| Compound | Symmetry | Method | Result |
|---|---|---|---|
| AuLiScSn | F4̄3m, #216 | PBEsol | volume of the conventional unit cell (16 atoms) 289.5 Å³ |
| GaB3As4 | P-43m | TPSS | volume of the conventional unit cell 128.5 Å³; number of atoms in the cell 8 |